| Compound | Space group | System | Method | Remark | Result |
|---|---|---|---|---|---|
| hexagonal Tc3Pd | P63/mmc, no. 194 | - | r2SCAN | - | imaginary part of the interband dielectric function at 0.5 eV 57; imaginary part of the interband dielectric function at 0.75 eV 51; imaginary part of the interband dielectric function at 1 eV 65; imaginary part of the interband dielectric function at 1.25 eV 44; imaginary part of the interband dielectric function at 1.5 eV 49; imaginary part of the interband dielectric function at 2 eV 54 |
| cubic YScMgAg | F-43m, no. 216 | - | r2SCAN | - | average QTAIM atomic volume of Y 18.9 Å3; average QTAIM atomic volume of Sc 15.5 Å3; average QTAIM atomic volume of Mg 21.8 Å3; average QTAIM atomic volume of Ag 37.7 Å3 |
| monoclinic BaGa2As2 | P21/c, no. 14 | - | r2SCAN+rVV10 | - | root-mean-square displacement of barium atoms along a at 298 K 0.118 Å; b-axis RMS displacement of Ba at 298 K 0.114 Å; rms vibrational amplitude of barium in the c direction at 298 K 0.108 Å; root-mean-square displacement of gallium atoms along a at 298 K 0.106 Å; b-axis RMS displacement of Ga at 298 K 0.096 Å; rms vibrational amplitude of gallium in the c direction at 298 K 0.096 Å |
| orthorhombic Ti3CuN | Cmcm, no. 63 | (130) surface plane | r2SCAN | - | work function Φ 3.94 eV |
| rhombohedral SrRuF6 | R-3m, no. 166 | - | r2SCAN | - | computed energy band gap 0.66 eV |
| tetragonal Ba4Ga4SnSe12 | P-421c, no. 114 | - | r2SCAN+rVV10 and r2SCAN | signs depend on the cell's orientation | piezoelectric stress coefficient e14 0.04 C/m2; piezoelectric stress coefficient e36 -0.18 C/m2 |
| CaLa2ScTe4 | P2/m | - | r2SCAN+rVV10 | - | wavelength of the reflectance dip 560 nm; reflectance at the local minimum of the reflection spectrum 12 % |
| orthorhombic MgIrZn | Imma, no. 74 | - | r2SCAN | - | abs(m_spin) on Ir (SOC) 0.06 μB |
| Li2B4O7 | I41cd | - | r2SCAN | - | number of electrons in occupied 2p states per B atom 1.1; DOS-weighted average of E − E_VBM over occupied B 2p states -5.24 eV; number of electrons in occupied 2p states per O atom 5.0; DOS-weighted average of E − E_VBM over occupied O 2p states -3.29 eV |
| Heusler GdCu2In | - | - | r2SCAN | - | compression modulus 92 GPa |
| tetragonal Hf4Fe3Cu | P4/mmm, no. 123 | - | r2SCAN | - | T_Curie 412 K; magnetic transition temperature (MFA) 549 K; paramagnetic Curie–Weiss temperature 465 K; magnon bandwidth 378 meV |
| orthorhombic MgP2 | Pna21, no. 33 | - | r2SCAN+rVV10 | - | compression modulus 60 GPa |
| triclinic BaAu2SiSeS3 | P1, no. 1 | - | r2SCAN+rVV10 and r2SCAN | - | vibrational frequency with the highest IR intensity 486 cm⁻¹; I_IR of the strongest band 563 km/mol; total IR intensity 1935 km/mol; largest ω_LO among the polar modes 519 cm⁻¹ |
| Ni6Cu5Si | Cmmm | - | r2SCAN | - | average volume per atom 10.8 Å3/atom |
| Y10OsAl3 | P63/mmc | - | r2SCAN | - | E_f -0.29 eV atom⁻¹ |
| La3BiN | P63/mmc | - | r2SCAN+rVV10 | - | wavelength of the reflectance dip 580 nm; reflectance at the local minimum of the reflection spectrum 30 % |